DFT results

r²SCAN+rVV10 run on BiY2 [#139] finished: average interband ε₂ between 800 and 2500 nm = 17